Computed values

Calculations on La4SiO2 in Cmcm with r2SCAN yield an electrons per atom (filled shells, La 5d) of 1.9, a band centre from the Fermi level (filled shells, La 5d) of -2.08 eV, an electrons per atom (filled shells, La 4f) of 0.2, a band centre from the Fermi level (filled shells, La 4f) of -2.17 eV, an electrons per atom (filled shells, Si 3p) of 2.9 and a band centre from the Fermi level (filled shells, Si 3p) of -1.75 eV.
Calculations on InRuY3 in Fmmm with r2SCAN yield an electrons per atom (filled shells, In 5p) of 2.5 and a band centre from the Fermi level (filled shells, In 5p) of -2.02 eV.
Calculations on BiAlSr in Pnma with r²SCAN+rVV10 yield an electrons per atom (filled shells, Al 3p) of 2.2, an electrons per atom (filled shells, Bi 6s) of 1.7, a band centre from the Fermi level (filled shells, Bi 6s) of -11.18 eV, an electrons per atom (filled shells, Bi 6p) of 4.3 and a band centre from the Fermi level (filled shells, Bi 6p) of -2.36 eV.
Calculations on La2SeF4 in R-3m with r2SCAN yield an electrons per atom (filled shells, F 2p) of 5.5 and a band centre from the valence band top (filled shells, F 2p) of -4.83 eV.
With r2SCAN, we obtain for YVMnGe2 in I-4m2 an electrons per atom (filled shells, Y 4d) of 2.1, a band centre from the Fermi level (filled shells, Y 4d) of -2.60 eV, an electrons per atom (filled shells, V 3d) of 3.9, a band centre from the Fermi level (filled shells, V 3d) of -1.61 eV, an electrons per atom (filled shells, Mn 3d) of 5.7 and a band centre from the Fermi level (filled shells, Mn 3d) of -2.83 eV.
With r²SCAN+rVV10, we obtain for C3H4LiN7O in P-1 an electrons per atom (filled shells, C 2p) of 2.4, a band centre from the valence band top (filled shells, C 2p) of -5.63 eV, an electrons per atom (filled shells, O 2p) of 5.1, a band centre from the valence band top (filled shells, O 2p) of -3.66 eV, an electrons per atom (filled shells, N 2p) of 3.4 and a band centre from the valence band top (filled shells, N 2p) of -4.03 eV.
With r²SCAN+U, we obtain for PtMn2Ba3O9 in R-3m an electrons per atom (filled shells, O 2p) of 5.1 and a band centre from the valence band top (filled shells, O 2p) of -2.67 eV.
With r2SCAN, we obtain for Al2Co6Y3 in Im-3m an electrons per atom (filled shells, Y 4d) of 2.3, a band centre from the Fermi level (filled shells, Y 4d) of -2.15 eV, an electrons per atom (filled shells, Co 3d) of 7.8, a band centre from the Fermi level (filled shells, Co 3d) of -2.18 eV, an electrons per atom (filled shells, Al 3p) of 2.5 and a band centre from the Fermi level (filled shells, Al 3p) of -2.90 eV.
Calculations on VInF2 in R-3m with r²SCAN+U+rVV10 yield an electrons per atom (filled shells, In 5s) of 1.4, a band centre from the Fermi level (filled shells, In 5s) of -4.67 eV, an electrons per atom (filled shells, In 5p) of 1.6, a band centre from the Fermi level (filled shells, In 5p) of -2.89 eV, an electrons per atom (filled shells, V 3d) of 3.4 and a band centre from the Fermi level (filled shells, V 3d) of -2.65 eV.
Calculations on C10H10N2O2 in P2_1/c with r²SCAN+rVV10 yield an electrons per atom (filled shells, N 2p) of 3.2 and a band centre from the valence band top (filled shells, N 2p) of -4.84 eV.
With r2SCAN, we obtain for InK6O4 in P6_3mc an electrons per atom (filled shells, K 3p) of 5.9, a band centre from the Fermi level (filled shells, K 3p) of -16.47 eV, an electrons per atom (filled shells, In 5s) of 0.7, a band centre from the Fermi level (filled shells, In 5s) of -6.96 eV, an electrons per atom (filled shells, In 5p) of 0.8 and a band centre from the Fermi level (filled shells, In 5p) of -4.91 eV.
Calculations on CoBaAtO6 in P312 with r²SCAN+U yield an electrons per atom (filled shells, Ba 5p) of 5.9, a band centre from the valence band top (filled shells, Ba 5p) of -10.33 eV, an electrons per atom (filled shells, Co 3d) of 7.1, a band centre from the valence band top (filled shells, Co 3d) of -1.99 eV, an electrons per atom (filled shells, At 6p) of 1.6 and a band centre from the valence band top (filled shells, At 6p) of -5.71 eV.
With r²SCAN+rVV10, we obtain for Rb2CdGeTe4 in I-42m an electrons per atom (filled shells, Ge 4p) of 2.4, an electrons per atom (filled shells, Te 5s) of 1.8, a band centre from the valence band top (filled shells, Te 5s) of -10.15 eV, an electrons per atom (filled shells, Te 5p) of 4.7 and a band centre from the valence band top (filled shells, Te 5p) of -1.48 eV.
Calculations on HfPu3Na4Te8 in R-3m with r²SCAN+rVV10 yield an electrons per atom (filled shells, Te 5p) of 4.6 and a band centre from the Fermi level (filled shells, Te 5p) of -3.05 eV.
Calculations on Ti6Sn2C in Fm-3m with r2SCAN yield an electrons per atom (filled shells, Ti 3d) of 2.9, a band centre from the Fermi level (filled shells, Ti 3d) of -1.59 eV, an electrons per atom (filled shells, Sn 5s) of 1.4, a band centre from the Fermi level (filled shells, Sn 5s) of -8.41 eV, an electrons per atom (filled shells, Sn 5p) of 3.3 and a band centre from the Fermi level (filled shells, Sn 5p) of -3.16 eV.
Calculations on Au3Pd2La in Imm2 with r2SCAN yield an electrons per atom (filled shells, La 5d) of 2.1, a band centre from the Fermi level (filled shells, La 5d) of -3.35 eV, an electrons per atom (filled shells, La 4f) of 0.2, a band centre from the Fermi level (filled shells, La 4f) of -2.65 eV, an electrons per atom (filled shells, Pd 4d) of 9.4 and a band centre from the Fermi level (filled shells, Pd 4d) of -2.67 eV.